DFT results

At the r²SCAN level, Ag₂Zn₂Al (C2/c) shows an avg. Bader charge (Ag) of -0.53 e, an avg. Bader charge (Zn) of 0.05 e and an avg. Bader charge (Al) of 0.96 e. At the r2SCAN+rVV10 level, C₁₈H₁₀S₂ (P2₁/c) shows a formation energy from the elements of 0.0 eV/atom. According to RPA@r2SCAN, Ca₃BN₃ (P4/mmm) has a formation energy from the elements of -1.2 eV/atom. According to r2SCAN with HSE06 band edges, Pb incorporated on the Bi sublattice (Pb_{Bi}) in Bi₂Si₂O₇ (C2/m) has a no. of unpaired e⁻ (charge +1) of 0.00, a no. of unpaired e⁻ (charge 0) of 1 and a no. of unpaired e⁻ (charge -1) of 0.00. According to GGA-PBEsol, Na₂Ga₂SeTe₃ (Fmm2) (-2.4% isotropic strain within the (010) plane) has a length of lattice vector a of 6.493 Å, a unit-cell edge length b of 11.53 Å, a cell parameter along the c axis of 10.94 Å, a crystallographic density Dx of 5.246 g/cm³, an avg. NN distance rNN of 2.713 Å and a d_min(Ga–first shell) of 2.433 Å. According to r2SCAN shifted to the HSE06 gap + spin-orbit coupling, Sr₂NAt (R3̄m) has a refractive index perpendicular to the c axis at 589 nm of 2.55 and a refractive index nc at 589 nm of 2.60. At the r²SCAN level, Ga₄NAs₂Sb (I4̄2m) shows a hole effective mass mh* harmonically averaged over directions of 0.153 m_0. According to r2SCAN+rVV10 shifted to the HSE06 gap, C₅H₁₇N₂NaO₁₁P₂ (P1̄) has a refractive index extrapolated to infinite wavelength of 1.60, a high-frequency dielectric constant ε∞ of 2.55, a refractive index at 589 nm of 1.61, a birefringence Δn at long wavelengths of 0.104, a birefringence Δn at 589 nm of 0.113 and a νd of 55. According to r2SCAN with HSE06 band edges, O incorporated on the N sublattice (O_{N}) in In₂(CN₂)₃ (R3̄c) (remark: further charges may be stable) has a no. of unpaired e⁻ (charge +1) of 0.00 and a no. of unpaired e⁻ (charge 0) of 1. At the r²SCAN level, Al3Cm3Si3O12N2 (C2) shows an electron density-of-states effective mass of 8.4 m_0, a Nc at 300 K of 6.1e+20 cm^-3, a CB1–CB2 separation within the CBM spin channel of 0.00 eV, an energy separation to the opposite-spin conduction band minimum of 0.06 eV, a hole mass of 3.3 m_0 and a density of states effective mass of holes of 2.1 m_0. At the r²SCAN level, Sc₄AgIn₃ (P4/mmm) shows a resistivity × MFP, worst axis of 20.0 ×10⁻¹⁶ Ω m². According to r²SCAN, La6CoGe2S14 (P3) has a principal EFG component Vzz at the Co site of 10.7 ×10²¹ V/m², an asymmetry parameter of the electric field gradient at Co of 0.00, an abs(CQ) for Co of 109 MHz and a highest-frequency Co NQR line of 23.4 MHz. At the PET-OMat-S (machine-learned potential) level, LiFeF₆ (R3̄) (+1.8% shear, axes [0001] and [112̄0]) shows a lowest optical phonon frequency at Γ (imaginary shown as negative) of 91.84 cm^-1. According to r²SCAN, Hf4GaC2Sb (P-6m2) has an ε″ (interband, 0.5 eV) of 61, an ε″ (interband, 0.75 eV) of 51, an ε″ (interband, 1 eV) of 35, an ε″ (interband, 1.25 eV) of 27, an ε″ (interband, 1.5 eV) of 23 and an ε″ (interband, 2 eV) of 15. At the r²SCAN level, a sheet of TiMn2S6 shows a computed maximum bandgap in the neighbourhood of the Fermi energy of 0.395 eV and a computed gap between the highest occupied and lowest unoccupied levels of 0.395 eV. According to r²SCAN, YScPd₂ (P4/mmm) has an average interband contribution to Im(ε) in the 800–2500 nm range of 10. According to r²SCAN, Rh₅Co (Cmmm) has a net spin moment of 0.6 μB per atom. At the LDA level, Sr2SnI6 (C2/m) (+1.5% biaxial strain in the (001) plane) shows a volume of 41 A^3/atom. According to MACE-MPA-0 (machine-learned potential), LuZn₂SbO₆ (R3) (remark: without LO-TO splitting) has a highest phonon wavenumber at q = 0 (without LO–TO splitting) of 684 cm^-1. At the SCAN level, HfZrPt2Pd4 (P4/mmm) (remark: doubtful: the average over energy may be far from the value at the Fermi level itself, and can even change the other way) shows an average DOS within approximately ±0.2 eV of the Fermi level of 0.221 states/eV per atom. According to HSE, PZT 60/40 (Cm) has a computed minimum direct energy gap of 3.88 eV, a computed SOC-corrected band gap of 3.64 eV and a crystallographic density Dx of 7.92 g/cm³. At the r2SCAN + spin-orbit coupling level, CaYCuSe₃ (P2₁/m) shows a hole-band spin splitting of 0.00 meV, a valence-band spin-splitting constant of 0.00 eV Å, a spin-orbit-induced spin splitting in the conduction band of 0.00 meV and a k-linear conduction-band spin-splitting coefficient of 0.00 eV Å. At the r2SCAN+rVV10 level, In₄SnTe₅ (I4/mmm) shows a resistivity × MFP, worst axis of 17.9 ×10⁻¹⁶ Ω m². According to GGA-PBEsol, Mg2Ge2PBi3 (C2) (+2.25% shear strain between [001] and [010]) has an E(ε) − E(0) of -0.276 meV per atom and a shear stress component of 0.050 GPa.